Crystal  Space group  Case  Method  Remark  Result
ScMg3Zn8  P3m1, #156  -  r2SCAN  -  EFG Vzz (Sc) -0.62 ×10²¹ V/m²; EFG asymmetry (Sc) 0.00; Sc quadrupolar coupling constant CQ (absolute value) 3.27 MHz; position of the highest-frequency peak in the scandium NQR spectrum 0.701 MHz
ScTiCo  P4/nmm, #129  -  r2SCAN  -  imaginary dielectric function ε2 (interband only) at 3 eV 22; imaginary dielectric function ε2 (interband only) at 5 eV 6.9
Ca3Au5  P-62m, #189  -  r2SCAN  -  E_form -0.8 eV/atom
Rb2PbCdF6  Fm-3m  -  r2SCAN  -  EFG Vzz (Rb) 0.00 ×10²¹ V/m²; EFG Vzz (Pb) 0.00 ×10²¹ V/m²; EFG Vzz (Cd) 0.00 ×10²¹ V/m²; EFG Vzz (F) 5.52 ×10²¹ V/m²; EFG asymmetry (F) 0.00
MnCu5Ga2  P4/mmm, #123  -  r2SCAN  -  N(EF) 0.24 per eV per atom
Si2O3Se  C2, #5  -  r²SCAN+rVV10  -  mean atomic volume 17 Å³ per atom
CaAuZn2Si  I4mm  -1.2% uniaxial strain along [100]  PET-OMAD-S (machine-learned potential)  without LO-TO splitting  maximum zone-center phonon frequency (no LO-TO splitting) 340 cm⁻¹
BaCa2Ag2  Cmc21, #36  -  r2SCAN  -  shear modulus of elasticity 8.8 GPa; elastic modulus 23.7 GPa; Poisson's ratio 0.35; D_calc 4.26 g/cm³; bulk modulus −V(∂P/∂V) 26.1 GPa; AU 1.1
La2IrPd3As4  P-4m2, #115  -  r2SCAN  -  net spin moment 0.0 μB/atom
Mg2RhIrO6  R3, #146  -  r2SCAN  -  shear modulus of elasticity 86 GPa; elastic modulus 227 GPa
BeCdSi2As4  I-4, #82  -0.75% uniaxial strain along [001]  PET-OMAD-S (machine-learned potential)  -  softest optical mode frequency at q = 0 (negative if unstable) 70.95 cm⁻¹
Y2CF2  P-3m1  holes  HSE06 + spin-orbit coupling  -  peak thermoelectric power factor per relaxation time at 300 K 21 ×10¹⁰ W/(m K² s); peak thermoelectric power factor per relaxation time at 600 K 51 ×10¹⁰ W/(m K² s); peak thermoelectric power factor per relaxation time at 900 K 69 ×10¹⁰ W/(m K² s)
Ti2CAs  P63/mmc  -  r2SCAN  -  bulk modulus B 182 GPa
Na6Pb3P4S16  R3m, #160  -  r²SCAN shifted to the HSE06 gap + spin-orbit coupling  -  refractive index extrapolated to infinite wavelength 2.33; electronic dielectric constant 5.42; refractive index at 589 nm 2.48; birefringence in the long-wavelength limit 0.071; birefringence at 589 nm 0.096; Abbe number 11
GaN/a-Al0.7La0.3O0.91N0.39 interface  -  -  r²SCAN with hybrid band edges  a learned potential made the glass  hole barrier height -0.162 eV
Bi6MoO12  R-3, #148  -  r²SCAN + spin-orbit coupling  -  a-axis Seebeck coefficient αa (undoped, T = 900 K) 269 μV/K; Sc (undoped, 900 K) -358 μV/K
TaCoP  Pnma  (001) surface, ending in Ta over P  r2SCAN  -  sphere-integrated magnetic moment of the topmost cobalt atoms 0.91 μB
PdSbSe3  P21/m  -  HSE06  -  theoretical band gap 0.0 eV
ordered Cd0.4Hg0.6Se  I-4m2, #119  -  HSE06  -  theoretical band gap 0.4 eV
Zr2PtS6  P-3m1  +2% uniaxial strain along [1-100]  HSE06+D3  -  a-axis length 3.658 Å; c 17.14 Å; D_calc 4.823 g/cm³; mean nearest-neighbor separation 2.494 Å; minimum distance from Pt to its nearest neighbors 2.391 Å; d_max from Pt to its first coordination shell 2.406 Å
CuCrSnS4  Imma, #74  at 600 K  r2SCAN  -  third- to second-order force ratio F3/F2 in percent at classical thermal displacements 24; percent of heat-carrying phonon scattering due to four-phonon processes 14; coherences' conductivity κC as a percentage of total lattice thermal conductivity 6
Ca2SF2  P-3m1, #164  (01-13) face  r2SCAN  -  surface energy σ 0.6 J/m²
LaY2Se3  Immm, #71  -  r²SCAN+rVV10  -  PDOS(EF) of lanthanum 5d orbitals per eV per atom of La 0.87; PDOS(EF) of lanthanum 4f orbitals per eV per atom of La 0.22; PDOS(EF) of yttrium 4d orbitals per eV per atom of Y 0.79; PDOS(EF) of selenium 4p orbitals per eV per atom of Se 0.073
α-cristobalite SiO2  P41212, #92  -  r2SCAN  -  softest optical mode frequency at q = 0 (negative if unstable) 49.23 cm⁻¹